Calculated properties

With PBE+U, we obtain for BiVO$_{3}$ [Pnma] a conventional cell volume of 250.4 Å³ and a number of formula units Z of 4.
Calculations on B$_{2}$Al$_{4}$Sb$_{5}$As [P3m1] with PET-OMAD-S (machine-learned potential) yield a conventional cell volume (12 atoms) of 289.7 Å³.
Calculations on BeCo$_{2}$Fe [Fm$\bar{3}$m] with r²SCAN yield a conventional cell volume (Z = 4) of 160.8 Å³.
Calculations on Al$_{2}$Pd [Fm$\bar{3}$m] with r²SCAN yield a conventional cell volume of 205.6 Å³, a number of atoms in the cell of 12 and a volume per atom of 17.13 Å³.
Calculations on Eu(OH)At [Pnma] with r²SCAN yield a conventional cell volume (Z = 4) of 365.8 Å³.
With PBEsol, we obtain for SnGeTe$_{2}$ [Fd$\bar{3}$m] a conventional cell volume of 1816 Å³ and a number of formula units Z of 16.
With r2SCAN+SOC, we obtain for Y$_{4}$BS$_{3}$ [Cmmm] a conventional cell volume of 335.4 Å³, a number of formula units Z of 2 and a volume per atom of 20.97 Å³.
Calculations on KBaSbO4 [P4/nmm] with r2SCAN+rVV10 yield a conventional cell volume of 219.2 Å³ and a number of formula units Z of 2.
Calculations on Zn$_{3}$Cd$_{2}$BeTe$_{6}$ [P3m1] with PET-OMat-S (machine-learned potential) yield a conventional cell volume (12 atoms) of 366.8 Å³.
With PBE, we obtain for CrMnLiS$_{4}$ [Imma] a conventional cell volume (28 atoms) of 500.6 Å³.
With PBE, we obtain for HfAl$_{6}$SrO$_{12}$ [C2] a conventional cell volume (Z = 2) of 508.9 Å³ and a volume per atom of 12.72 Å³.
Calculations on LuAgCu4S4 [P2/c] with HSE06 yield a conventional cell volume (20 atoms) of 336.6 Å³ and a volume per atom of 16.83 Å³.